First-principles data

Calculations on AcIr2Sn2 in P4/nmm with r2SCAN meta-GGA yield a phonon-limited resistivity at 300 K along the best direction in r2SCAN of 33.63 μΩ cm.

Calculations on Sc<sub>2</sub>RuZn<sub>3</sub> in #166 with r2SCAN meta-GGA yield a phonon-limited resistivity at 300 K along the best direction in r2SCAN of 21.54 μΩ cm, a ratio of the highest to the lowest resistivity by direction in r2SCAN of 1.62, a phonon-limited resistivity at 77 K by Ziman's formula in r2SCAN of 4.02 μΩ cm, a rise of the phonon-limited resistivity with temperature at 300 K in r2SCAN of 0.359 % per K, a Drude lifetime of the electrons at 300 K in r2SCAN of 9.4 fs and a plasma energy in r2SCAN of 4.59 eV.

With r2SCAN meta-GGA, we obtain for dysprosium lead nitride (Dy2PbN) in P63/mmc, no. 194 a phonon-limited resistivity at 300 K along the best direction in r2SCAN of 19.00 μΩ cm.